Computed values

formula & space group & system & experiment & theory & remark & result \\
\hline
film of tetragonal PdHg(111) on cubic TiN(100) & - & - & - & r2SCAN+rVV10 & - & work of interfacial separation 1.67 J/m^2; closest atomic contact across the interface 2.13 Å; ΔΦ (PdHg relative to TiN) 1.88 eV \\
tungsten(IV) telluride & P-6m2 & - & - & HSE06+SOC & - & intrinsic carrier concentration ni at T = 600 K 7.1e+15 cm^-3; intrinsic carrier concentration ni at T = 900 K 3.5e+17 cm^-3 \\
Ba8IrAu2 & C2/m & - & - & DFT-r2SCAN & - & B0 16 GPa \\
HgC4N2H4Cl2 & C2/m & - & - & r2SCAN+rVV10 & - & computed minimum direct band gap 2.65 eV; computed energy gap including spin-orbit interaction 2.38 eV \\
vacancy-ordered double perovskite CrCs2I6 & - & - & - & r2SCAN+U+rVV10 & - & formation energy -1.04 eV atom⁻¹ \\
BiITe on MoSe2 & - & - & - & r2SCAN+rVV10 & - & Eb 14.04 meV Å⁻²; interlayer spacing 3.608 Å; interfacial dipole shift -0.022 eV \\
ZrAs2Se5 & P-1 & - & - & r2SCAN+rVV10 & - & ρ 5.04 g/cm³; E_compound − E_competing phases 18 meV atom⁻¹; atomisation energy per atom 3.86 eV atom⁻¹ \\
Ga2Sc3Lu2N7 & I4mm & - & - & MACE-MPA-0 (machine-learned potential) & - & frequency of the lowest Γ-point optical mode (negative values denote imaginary frequencies) -175.9 cm^-1 \\
InK3Si2O7 & P63/mmc & - & - & DFT-r2SCAN & - & conduction-band effective mass 0.47 m_e \\
mullite-type Fe4Bi2O9 & - & - & band gap 2.1 eV (approximate value) & r2SCANh & - & electronic band gap (r2SCANh hybrid meta-GGA) 3.02 eV; minimum direct gap minus fundamental gap from r2SCANh 0.00 eV \\
MgSrBaSi2O7 & P21 & F dopant on an O site, site 2a at 0.24 0.69 0.13 & - & DD-RSH-CAM & - & (+1/-1) CTL above the VBM 7.10 eV; (+1/-1) CTL below the CBM 1.52 eV \\
NaMnBrCl2 & Cmcm & - & - & DFT-HSE06 & - & computed minimum direct band gap 4.80 eV \\
FeNiAgF6 & P-31c & - & - & r2SCAN+U & - & silver electric field gradient (Vzz) -1.02 ×10²¹ V/m²; asymmetry parameter η of the Ag EFG tensor 0.00; nickel electric field gradient (Vzz) 0.55 ×10²¹ V/m²; asymmetry parameter η of the Ni EFG tensor 0.00; modulus of the nickel nuclear quadrupole coupling e²Qq/h 2.14 MHz; position of the highest-frequency peak in the nickel NQR spectrum 1.07 MHz \\
Zn3AuGaS5 & P1 & - & - & DFT-r2SCAN & - & formation energy -0.76 eV atom⁻¹ \\
ZrInAgS4 & Imma & electrons as charge carriers & - & r2SCAN+SOC & The undoped crystal's own electrons and holes change the coefficient by 10 μV/K or more up to 10¹⁸ per cm³ at 900 K, and the second set's often at heavier doping and lower temperature too. Those values hang on the gap, and on giving electrons and holes the same relaxation time. r2SCAN usually makes a gap too narrow. HSE06 gives these bands a gap of 1.45 eV & Seebeck coefficient at 900 K and a carrier concentration of 1e+18 cm⁻³ -439 uV/K; Seebeck coefficient at 900 K and a carrier concentration of 1e+19 cm⁻³ -370 uV/K; Seebeck coefficient at 900 K and a carrier concentration of 1e+20 cm⁻³ -201 uV/K; Seebeck coefficient at 900 K and a carrier concentration of 1e+21 cm⁻³ -111 uV/K \\
TiBa2Te4 & P21/m & - & - & r2SCAN+rVV10 & - & shortest Ti–Te distance 2.58 Å; shortest Ba–Te distance 3.48 Å \\
Cr2FeSrO8 & P-3m1 & +2% uniaxial strain along [11-20] & - & DFT-r2SCAN & - & cell length a 5.381 Å; c-axis length 6.737 Å; ρ 3.633 g/cm³; nearest-neighbor distance averaged over all atoms 1.754 Å; distance from oxygen to the closest atom in its first coordination shell 1.621 Å; distance from O to its farthest first-shell neighbor 1.669 Å \\
ZnRh6Y5 & Immm & - & - & DFT-r2SCAN & - & spectral width of the hyperbolic regime 0.00 eV; interband ε2 averaged over 800–2500 nm 44 \\
PdRuSc2 & P4/mmm & on the lattice of Sc2RuNi & - & r2SCAN+SOC & doubtful & avg. Fermi velocity vF 5.287 10⁵ m/s \\
BaSn2O6H6 & R-3 & - & - & DFT-HSE06 & - & hole Fermi surface complexity factor (HSE06) 1.0; hole mass mh along the lowest-mass direction with the HSE06 hybrid functional 0.93 m_e; HSE06 hole effective mass along the heaviest direction 1.50 m_e; smallest HSE06-calculated vertical energy distance from the hole band to the next band near the VB edge 1.99 eV; assured hole complexity factor calculated with the HSE06 hybrid functional 1.0; assured hole DOS mass mdh calculated with the HSE06 hybrid functional 1.03 m_e \\
Pb4ZrTi3O12 & I4mm & - & - & r2SCAN shifted to the HSE06 gap & - & static refractive index n(0) 2.35; high-frequency dielectric constant ε∞ 5.54; n at 589 nm 2.44; Δn(λ → ∞) 0.008; Δn(589 nm) 0.002; νd 22 \\
metavariscite-type InPO4·2H2O & - & - & - & DFT-r2SCAN & - & mean atoms-in-molecules (AIM) basin volume for In 11.5 Å³; mean atoms-in-molecules (AIM) basin volume for H 1.6 Å³; mean atoms-in-molecules (AIM) basin volume for P 2.8 Å³; mean atoms-in-molecules (AIM) basin volume for O 16.4 Å³ \\
Al4Au3CuCa2 & P-4m2 & - & - & DFT-r2SCAN & - & Ca 3d partial density of states at the Fermi level per eV per Ca atom 0.45; Cu 3d partial density of states at the Fermi level per eV per Cu atom 0.099; Au 5d partial density of states at the Fermi level per eV per Au atom 0.091; Al 3p partial density of states at the Fermi level per eV per Al atom 0.52 \\
Fe2Si3 & P-4c2 & - & - & DFT-r2SCAN & - & magnetic moment 0.00 Bohr magnetons per atom \\
GaY4PS2 & P2/m & - & - & DFT-r2SCAN & metallic, and in good metals electrons carry most of the heat & electronic thermal conductivity κe at room temperature estimated using the Wiedemann-Franz law 23 W/(m·K); ratio of bulk to shear moduli (K/G) 1.55; longitudinal sound velocity vL 5.61 km/s; transverse speed of sound 3.30 km/s; average speed of sound 3.66 km/s; Debye temperature θD 384 K; theoretical minimum κL 0.84 W/(m·K) \\
NiCo3AgNb & R3m & -0.75% biaxial strain in the (0001) plane & - & DFT-r2SCAN & - & frequency of the lowest Γ-point optical mode (negative values denote imaginary frequencies) 123.5 cm^-1 \\
Y3InO6 & R-3 & N on O's site, site 18f at 0.03 0.21 0.4, in the growth that favours it most & - & r2SCAN with HSE06 band edges & - & formation energy for EF in the middle of the band gap 3.05 eV \\
SbTe3(20-21) surface & P-3m1 & - & - & r2SCAN+rVV10 & - & surface energy γ 0.30 J/m^2 \\
La2SrS2F4 & I4/mmm & Cl dopant on a S site, in the growth that favours it most & - & r2SCAN with HSE06 band edges & further charges may be stable & formation energy for EF in the middle of the band gap -1.00 eV \\
6H-Ta2Ba4O9 & P63/m & - & - & r2SCAN+U ΔSCF, scaled to measurement & - & estimated E_abs (Ce³⁺, lowest 4f→5d) 3.22 eV \\
C17H16N2 & P-1 & - & - & r2SCAN+rVV10 & - & modulus of elasticity in shear 5.1 GPa; Young's modulus E 13.4 GPa; Poisson's coefficient ν 0.31; ρ 1.30 g/cm³; hydrostatic bulk modulus 11.6 GPa; elastic anisotropy (universal index) 2.3 \\
Sr3O6P & Cmc21 & - & - & DFT-r2SCAN & - & E(VB) − E(VB−1) in the spin channel of the valence-band maximum 0.01 eV \\